DFT results

According to HSE06, Ba6As2PN [P21/c] has a calculated band-gap energy of 1.24 eV. Measurements on As4O6 (Fd-3m) find a density of 3.87 g/cm³ (arsenolite, 298 K, X-ray density) and a cohesive energy of 4.1007 eV per atom (arsenolite, 0 K). According to r2SCAN+rVV10, arsenolite (As4O6) [Fd-3m] has a crystal density of 4.03 g/cm3, an energy relative to competing phases of 8 meV/atom and a cohesion energy of 4.23 eV atom⁻¹. According to r2SCAN+rVV10, amorphous 60La2O3·40HfO2 (remark: a learned potential made the glass) has a constant-volume specific heat (harmonic approximation, 100 K) of 0.157 J/g·K, a constant-volume specific heat (harmonic approximation, 150 K) of 0.220 J/g·K, a constant-volume specific heat (harmonic approximation, 200 K) of 0.264 J/g·K, a constant-volume specific heat (harmonic approximation, 250 K) of 0.293 J/g·K, a constant-volume specific heat (harmonic approximation, 300 K) of 0.313 J/g·K and a constant-volume specific heat (harmonic approximation, 400 K) of 0.336 J/g·K. According to r2SCAN, Ca2Au2Ga3 [C2/m] has an Au 5d PDOS per atom integrated over occupied states of 9.6, a centre of gravity of the occupied Au 5d states with respect to the Fermi energy of -5.14 eV, a Ga 4s PDOS per atom integrated over occupied states of 1.3, a centre of gravity of the occupied Ga 4s states with respect to the Fermi energy of -6.43 eV, a Ga 4p PDOS per atom integrated over occupied states of 2.6 and a centre of gravity of the occupied Ga 4p states with respect to the Fermi energy of -3.05 eV. At the r2SCAN+rVV10 level, Ba4PdP2 [I-42d] shows a shear modulus G of 19 GPa and an E of 48 GPa. At the r2SCAN level, MgHgZn2S4 [I-42m] shows a bulk modulus B of 68 GPa. According to r2SCAN+U+rVV10 shifted to the HSE06 gap, KVCl5 [Imm2] has a calculated absorption onset relative to the band gap of 0.06 eV, an E_onset (direct absorption, α = 10/μm) of 3.54 eV, a direct optical absorption coefficient α at λ = 589 nm of 0.00 per μm and a limiting efficiency of a 0.5-micrometre-thick solar cell based on the direct absorption spectrum of 4.9 %. At the r2SCAN+rVV10 with HSE06 band edges level, orthorhombic CuSbS2(100) on a rhombohedral RbDyO2(10-14) substrate (remark: 4f levels left out) shows an Ev(film) - Ev(substrate) of 1.45 eV and an Ec(film) - Ec(substrate) of -1.95 eV. At the r2SCAN with HSE06 band edges level, Te on Sb's site in Na3SbO3 [I-43m] shows a (+1/0) donor level above the valence band of 2.71 eV, a (+1/0) donor level below the conduction band of 1.38 eV, a (0/-1) acceptor level above the valence band of 3.53 eV and a (0/-1) acceptor level below the conduction band of 0.56 eV. According to r2SCAN shifted to the HSE06 gap, Rb2CuAgH4 [Fddd] has an index of refraction along a at a wavelength of 589 nm of 2.36, a refractive index at 589 nm for light polarized along b of 1.94 and a refractive index at 589 nm for light polarized along c of 1.92. At the r2SCAN, against HSE06's band edges level, Ru_Nb in Li8TaNb7O24 [R3] shows a peak emission energy Eem of the defect of 2.34 eV and a classical barrier for nonradiative carrier capture of 1.75 eV. According to r2SCAN, Sc4GeTe4 [I4/m] (remark: the magnetic order is undecided) has a net magnetization of 0.03 μB/atom. According to HSE06 + spin-orbit coupling, positive charge carriers (holes) in Cu2ZnSiS4 [Pmn21] has a peak relaxation-time-normalized power factor at 300 K of 6.4 ×10¹⁰ W/(m K² s), a peak relaxation-time-normalized power factor at 600 K of 24 ×10¹⁰ W/(m K² s) and a peak relaxation-time-normalized power factor at 900 K of 42 ×10¹⁰ W/(m K² s). At the r2SCAN level, Ti4CrMn5 [P4/mmm] shows an unscreened Drude plasma frequency ħω_p of 4.45 eV, a minimum unscreened plasma energy over polarizations of 4.00 eV, a lowest bulk plasmon energy of 16.01 eV, a solar energy absorption of an opaque layer of 44 %, a fraction of daylight transmitted by a 10-nm-thick film of 29 % and a spectral width of the indefinite-permittivity range of 0.00 eV. At the HSE06 level, K2AcAlSe4 [P2/m] shows a calculated min. direct gap of 1.535 eV. According to rVV10, Vac_Se^× (site 4 of 6) in Pt4SSe6Te [Cm] (24-atom supercell) has a mean density of states in a window of roughly ±0.4 eV centred on EF of 0.341 states/eV per atom. At the r2SCAN+rVV10 level, CsMnS2 [C2/m] shows an electron density-of-states effective mass of 1.3 mₑ, a Nc at 300 K of 3.8e+19 cm⁻³, a spacing of the two lowest conduction bands in the spin channel of the CBM of 1.90 eV, an effective mass of holes of 3.1 mₑ, a density of states effective mass of holes of 7.7 mₑ and an effective density of states for holes at T = 300 K of 5.4e+20 cm⁻³. At the r2SCAN+rVV10 level, NH4Al(CO3)(OH)2 [Pnma] shows a shear modulus G of 17.5 GPa, an E of 47.0 GPa, a Poisson coefficient of 0.35, a crystal density of 2.11 g/cm3, an incompressibility K of 43.6 GPa and a universal anisotropy index A^U of 5.0. According to HSE06+D3, C8H10S4 [P21] has a calculated band-gap energy of 3.03 eV. At the r2SCAN with HSE06 band edges level, interstitial N in InAlN2 [Pmc21] (remark: further charges may be stable) shows a (+2/+1) double donor level below the conduction band of 1.99 eV, a (+1/0) donor level above the valence band of 1.84 eV, a (+1/0) donor level below the conduction band of 0.67 eV, a (0/-1) acceptor level above the valence band of 2.39 eV and a (0/-1) acceptor level below the conduction band of 0.12 eV. At the PET-OMat-S (machine-learned potential) level, CuAlSTe [I212121] shows an E_f of -0.52 eV atom⁻¹. At the r2SCAN level, Cu5Te6 [C2/m] shows a reflectivity for light of wavelength 450 nm of 26 %, a reflectivity for light of wavelength 550 nm of 70 %, a reflectivity for light of wavelength 633 nm of 81 % and a reflectivity for light of wavelength 650 nm of 83 %. According to r2SCAN, Fe7Co [R-3m] has an E_f of -0.06 eV atom⁻¹. At the r2SCAN+rVV10 with HSE06 band edges level, the fluorite-type NiSi2(111)/tetragonal BaO2(001) interface (remark: this method failed a lab check: a barrier's change between two metals on one substrate) shows an electron injection barrier of 3.07 eV and a hole injection barrier of 0.79 eV. According to HSE06 + spin-orbit coupling, Zn0.25Cd0.75Se/Zn0.1875Cd0.125Mg0.6875Se on InP(001) has an Ec(second layer) - Ec(first layer) of 0.789 eV, an Ev(first layer) - Ev(second layer) of 0.610 eV, a calculated band gap Eg of the first layer of 1.51 eV and a calculated band gap Eg of the second layer of 2.90 eV. At the r2SCAN level, Fe2RhIr6 [P-1] shows a N(EF) of 0.91 per eV per atom. According to r2SCAN with HSE06 band edges, O_N in sodalite-type Mg4P6N12S has a ZPL for capture of a valence-band hole (initial charge state -1) of 3.61 eV, a reorganization energy for hole capture by the q = -1 defect of 1.17 eV, a mean phonon energy Eph for capture of a hole by the -1 charge state of 82 meV, a lower limit of the Huang-Rhys parameter for hole capture at q = -1 of 14.3, a classical barrier ΔEb for non-radiative hole capture in the -1 charge state of 1.27 eV and an emission peak energy for radiative hole capture in charge state -1 of 2.44 eV. At the r2SCAN level, LaAg4Zn8 [I4/mmm] shows an optical dielectric constant (real part, 633 nm) of -13 and an imaginary part of the relative permittivity at 633 nm of 16. According to HSE06, Rb2GdYO4 [P-3m1] has a calculated band-gap energy of 5.20 eV. At the HSE06 level, S on As's site next to S on As's site in zinc-blende GaAs [F-43m] (remark: the host may rearrange around S_As–S_As(0)) shows a M_tot (q = 0) of 0 Bohr magnetons. At the r2SCAN level, Ti3Co2NiSi3 [P3m1] shows a mean density of states in a window of roughly ±0.2 eV centred on EF of 0.591 states/eV per atom. According to r2SCAN, RbK3Na4S4 [I4mm] (shear strain of +3.6% between the [100] and [001] directions) has a frequency of the lowest Γ-point optical mode (negative values denote imaginary frequencies) of 71.38 cm-1, an average ε∞ of 3.263 and a long-wavelength index of refraction (isotropic average) of 1.806.